DFT results

With PET-OMat-S (machine-learned potential), we obtain for ScRh3B2 (P6/mmm) a unit cell volume (6 atoms) of 76.36 Å³.

Calculations on Co2PaGe2 (I4/mmm) with DFT-r2SCAN yield a unit cell volume of 158.2 Å³, a number of atoms in the cell of 10 and a volume per atom of 15.82 Å³.

With DFT-r2SCAN, we obtain for In3CuRh2La3 (P-62m) a unit cell volume (Z = 1) of 208.3 Å³ and a volume per atom of 23.14 Å³.

With DFT (LDA), we obtain for InTe (C2/m) a unit cell volume of 782.5 Å³, a number of atoms in the cell of 24 and a volume per atom of 32.60 Å³.

Calculations on PbGeMoO6 (P312) with rVV10 yield a unit cell volume (9 atoms) of 124.8 Å³ and a volume per atom of 13.86 Å³.

Calculations on C6H17SbN2O5 (P-1) with MACE-MPA-0+D3(BJ) (machine-learned potential) yield a unit cell volume (62 atoms) of 574.9 Å³.

Calculations on CuRh2Ge (Fm-3m) with DFT-r2SCAN yield a unit cell volume (Z = 4) of 208.8 Å³.

Calculations on ScGaSi2O7 (C2) with DFT-r2SCAN yield a unit cell volume (22 atoms) of 238.2 Å³ and a volume per atom of 10.83 Å³.